First-principles data

When MgIn2S4 (Fd-3m) is calculated with HSE, the electronic contribution to the dielectric constant is 5.49, the n is 2.34, the birefringence is 0.000, the sub-bandgap reflectance is 0.161 and the electronic polarizability is 22.5 Å³ per formula unit.
When TiGeO4 (I-4m2) is calculated with HSE, the electronic contribution to the dielectric constant is 4.45, the n is 2.11, the birefringence is 0.028, the sub-bandgap reflectance is 0.127 and the electronic polarizability is 8.41 Å³ per formula unit.
When cuprorivaite (Egyptian blue) is calculated with r2SCAN and HSE06, the electronic contribution to the dielectric constant is 2.61, the ionic dielectric constant is 3.25, the n is 1.61, the birefringence is 0.052, the sub-bandgap reflectance is 0.055 and the electronic polarizability is 16.8 Å³ per formula unit. In the lab, it shows a refractive index of 1.636 (cuprorivaite, at 589 nm).
When tetragonal O7 Pb3 Ti2 (I4/mmm) is calculated with r²SCAN (remark: has imaginary modes), the electronic contribution to the dielectric constant is 7.39, the n is 2.72, the birefringence is 0.062, the sub-bandgap reflectance is 0.214, the electronic polarizability is 25.9 Å³ per formula unit and the highest polar LO phonon frequency is 645 cm-1.
We ran r²SCAN on trigonal S5 Se1 Zr3 (P31m) and found that its electronic contribution to the dielectric constant is 8.49.
We ran r2SCAN and r2SCAN+rVV10 on cubic As4 Se8 Si1 (F-43m) and found that its electronic contribution to the dielectric constant is 13.0, its ionic dielectric constant is 14.3, its n is 3.61, its birefringence is 0.000, its sub-bandgap reflectance is 0.321 and its electronic polarizability is 62.1 Å³ per formula unit.
When orthorhombic Dy2 S4 Sr1 (Pnma) is calculated with HSE, the electronic contribution to the dielectric constant is 5.31, the n is 2.31, the birefringence is 0.069, the sub-bandgap reflectance is 0.156 and the electronic polarizability is 24.2 Å³ per formula unit.
When monoclinic Ag1 O8 S2 Se1 (C2/m) is calculated with HSE, the electronic contribution to the dielectric constant is 3.56, the n is 1.89, the birefringence is 0.240, the sub-bandgap reflectance is 0.094 and the electronic polarizability is 17.7 Å³ per formula unit.
We ran r2SCAN and r2SCAN+rVV10 on NdPdBi (F-43m) and found that its electronic contribution to the dielectric constant is 20.0, its ionic dielectric constant is 1.98, its n is 4.47, its birefringence is 0.000, its sub-bandgap reflectance is 0.402 and its electronic polarizability is 16.1 Å³ per formula unit.
When trigonal barium manganese niobate (Ba3MnNb2O9) (P-3m1) is calculated with r2SCAN+U and HSE06, the electronic contribution to the dielectric constant is 4.49, the ionic dielectric constant is 53.5, the n is 2.12, the birefringence is 0.025, the sub-bandgap reflectance is 0.129 and the electronic polarizability is 27.1 Å³ per formula unit.
We ran r2SCAN+U and HSE06 on monoclinic Li1 O2 V1 (C2/m) and found that its electronic contribution to the dielectric constant is 4.41, its ionic dielectric constant is 9.46, its n is 2.10, its birefringence is 0.471, its sub-bandgap reflectance is 0.126 and its electronic polarizability is 4.54 Å³ per formula unit.
We ran r2SCAN+U and HSE06 on monoclinic O4 V2 Zn1 (Cm) (remark: has imaginary modes) and found that its electronic contribution to the dielectric constant is 4.67, its n is 2.16, its birefringence is 0.094, its sub-bandgap reflectance is 0.135, its electronic polarizability is 9.84 Å³ per formula unit and its highest polar LO phonon frequency is 731 cm-1.